First-principles data

| Formula | Symmetry | Method | Remark | Average volume per atom [Å³/atom] |
|---|---|---|---|---|
| Ga$_{2}$AuRuLa | P4/nmm | MACE-MPA-0 (machine-learned potential) | doubtful: it relaxed to a cell whose proportions differ from the given one's by over 8% | 20.6 |
| Cr$_{2}$Y$_{2}$Si$_{2}$C | C2/m | r2SCAN | - | 16.7 |
| RuPrBa$_{2}$O$_{6}$ | I4/mmm | MACE-MPA-0 (machine-learned potential) | - | 16.0 |
| WTi | Cmmm | MS-PBEl | - | 15.9 |